First-principles data

| Formula | Space group | Theory | Result |
|---|---|---|---|
| GaCu2BS4 | I-4, no. 82 | DFT-r2SCAN | C11 145 GPa; C12 75.5 GPa; C13 81.6 GPa; C33 148 GPa; C44 65.7 GPa; C66 66.9 GPa |
| VPb2O2F5 | P-1, no. 2 | DFT-r2SCAN | C11 70.6 GPa; C12 40.5 GPa; C13 55.9 GPa; C22 95.6 GPa; C23 36.9 GPa; C33 89.7 GPa |
| Mg6CaBa5 | Immm, no. 71 | DFT-r2SCAN | C44 17.3 GPa; C55 4.1 GPa; C66 16.7 GPa |
| Pr10C4Br15 | P-1 | r²SCAN+rVV10 | C44 28.2 GPa; C55 10.8 GPa; C66 14.0 GPa; C14 -3.9 GPa; C15 -1.9 GPa; C16 3.0 GPa |